Calculated properties

crystal & symmetry & case & functional & VBM-referenced binding energy (BE) [eV] \\
\hline
Cs2AgNbSe4 & Fddd, orthorhombic & Cs(3d5/2) photoemission peak & DFT-HSE06 & 719.78 \\
La4Ti3O12 & R-3, rhombohedral & Ti(2p3/2) photoemission peak & DFT-HSE06 & 454.95 \\